First-principles data

Formula	Symmetry	Functional	ν (Hill average)	v_L (polycrystal) [km s⁻¹]	Transverse sound velocity v_t of the polycrystalline aggregate [km s⁻¹]	Debye temperature from elastic wave velocities [K]
cubic Nb-Os compound NbOs₃	Pm3̄m	DFT (PBEsol)	0.281	5.685	3.137	424.7
V3CuN	Pm-3m	DFT-LDA	0.322	7.521	3.856	575.7
cubic W-Re-Al compound WRe₄Al	F4̄3m	HSE03	0.479	4.358	0.883	120.2